Simulation summary

DFT (r2SCAN) predicts that Cs8Sn7TeI8O48 (C2) has a unit-cell volume (144 atoms) of 2683 Å³. DFT (r2SCAN) gives Ni2AgCu4 (Imm2) a unit cell volume of 167.9 Å³ and a number of formula units Z of 2. DFT (r2SCAN) gives La2Ru (Pnma) a volume of the unit cell of 334.9 Å³ and a number of formula units Z of 4. PBE+U predicts that Na<sub>2</sub>Mn<sub>2</sub>O<sub>3</sub> (P4<sub>3</sub>2<sub>1</sub>2) has a cell volume V of 397.9 Å³, a number of formula units Z of 4 and a volume per atom of 14.21 Å³. PBE+D3(BJ) gives ZrSe<sub>2</sub> (P-3m1) a unit-cell volume of 72.97 Å³ and a number of atoms in the cell of 3. r²SCAN+D3(BJ)-ATM predicts that C<sub>6</sub>H<sub>14</sub>N<sub>4</sub>O<sub>4</sub>Te<sub>2</sub> (P-1) has a cell volume V of 353.9 Å³ and a number of formula units Z of 1. PET-OMat-S (machine-learned potential) predicts that CoPd<sub>2</sub>Si<sub>6</sub> (P-3m1) (remark: doubtful: it relaxed to a cell whose proportions differ from the given one's by over 8%) has a unit cell volume of 135.2 Å³, a number of formula units Z of 1 and a volume per atom of 15.02 Å³. PET-OMat-S (machine-learned potential) predicts that Cs<sub>2</sub>AuGaH<sub>6</sub> (Cm) (remark: doubtful: it relaxed to a cell whose proportions differ from the given one's by over 8%) has a volume of the unit cell (20 atoms) of 439.5 Å³.